DFT results

[r2SCAN] MgZnO2 (P3m1), at 300 K: phonon frequency at which cumulative κ_lat reaches 50% of the total = 107 cm-1, phonon frequency at which cumulative κ_lat reaches 90% of the total = 252 cm-1
[r2SCAN+U] Ca₂NbWO₆ (P2₁/c, No. 14), 300 K: phonon frequency at which cumulative κ_lat reaches 50% of the total = 71 cm-1, phonon frequency at which cumulative κ_lat reaches 90% of the total = 191 cm-1
[r2SCAN] Al₂AsP (P-4m2, No. 115), 600 K: phonon frequency at which cumulative κ_lat reaches 50% of the total = 73 cm-1, phonon frequency at which cumulative κ_lat reaches 90% of the total = 162 cm-1
[r2SCAN] ScGa7N8 (Cm), at 300 K: phonon frequency at which cumulative κ_lat reaches 50% of the total = 91 cm-1, phonon frequency at which cumulative κ_lat reaches 90% of the total = 195 cm-1
[r2SCAN] Ca₃GaN₃ (Cmcm, No. 63), 600 K: phonon frequency at which cumulative κ_lat reaches 50% of the total = 70 cm-1, phonon frequency at which cumulative κ_lat reaches 90% of the total = 273 cm-1
[r2SCAN+rVV10] Ba6TeSe3S2 (C2/m), at 300 K: phonon frequency at which cumulative κ_lat reaches 50% of the total = 37 cm-1, phonon frequency at which cumulative κ_lat reaches 90% of the total = 82 cm-1
[r2SCAN] Mg₉Si₅ (P6₃/m, No. 176), 300 K: phonon frequency at which cumulative κ_lat reaches 50% of the total = 60 cm-1, phonon frequency at which cumulative κ_lat reaches 90% of the total = 198 cm-1
[r2SCAN] Cs4CaMg3F12 (R-3m), at 300 K: phonon frequency at which cumulative κ_lat reaches 50% of the total = 40 cm-1, phonon frequency at which cumulative κ_lat reaches 90% of the total = 215 cm-1
[r2SCAN] LaHfTaO6 (P-31c), at 300 K: phonon frequency at which cumulative κ_lat reaches 50% of the total = 53 cm-1, phonon frequency at which cumulative κ_lat reaches 90% of the total = 157 cm-1
[r2SCAN] kesterite-type CZGeS, 300 K: phonon frequency at which cumulative κ_lat reaches 50% of the total = 41 cm-1, phonon frequency at which cumulative κ_lat reaches 90% of the total = 70 cm-1
[r2SCAN] CuCr₅Se₈ (F-43m, No. 216), 300 K: phonon frequency at which cumulative κ_lat reaches 50% of the total = 44 cm-1, phonon frequency at which cumulative κ_lat reaches 90% of the total = 92 cm-1
[r2SCAN+rVV10] CuHg₂GaSe₄ (I-42m, No. 121), 300 K: phonon frequency at which cumulative κ_lat reaches 50% of the total = 37 cm-1, phonon frequency at which cumulative κ_lat reaches 90% of the total = 93 cm-1
[r2SCAN+rVV10] Ba₂HOBr (P3m1, No. 156), 600 K: phonon frequency at which cumulative κ_lat reaches 50% of the total = 51 cm-1, phonon frequency at which cumulative κ_lat reaches 90% of the total = 91 cm-1
[r2SCAN+U] FePO4 (Cmcm), at 600 K: phonon frequency at which cumulative κ_lat reaches 50% of the total = 92 cm-1, phonon frequency at which cumulative κ_lat reaches 90% of the total = 277 cm-1
[r2SCAN] La₂Fe₂O₃S₂ (I4/mmm, No. 139), 300 K: phonon frequency at which cumulative κ_lat reaches 50% of the total = 79 cm-1, phonon frequency at which cumulative κ_lat reaches 90% of the total = 370 cm-1
[r2SCAN+rVV10] Ba₃As₂O (Pbam, No. 55), 300 K: phonon frequency at which cumulative κ_lat reaches 50% of the total = 43 cm-1, phonon frequency at which cumulative κ_lat reaches 90% of the total = 329 cm-1